We ran r2SCAN on intermetallic PdAu (space group Pmma) and found that its imaginary part of the interband dielectric function at 0.5 eV is 33, its imaginary part of the interband dielectric function at 0.75 eV is 43, its imaginary part of the interband dielectric function at 1 eV is 38, its imaginary part of the interband dielectric function at 1.25 eV is 27, its imaginary part of the interband dielectric function at 1.5 eV is 22 and its imaginary part of the interband dielectric function at 2 eV is 17.

When Co₆Ge₂P (space group P6̄2m) is calculated with r2SCAN, the imaginary part of the interband dielectric function at 0.5 eV is 22, the imaginary part of the interband dielectric function at 0.75 eV is 38, the imaginary part of the interband dielectric function at 1 eV is 44, the imaginary part of the interband dielectric function at 1.25 eV is 42, the imaginary part of the interband dielectric function at 1.5 eV is 37 and the imaginary part of the interband dielectric function at 2 eV is 23.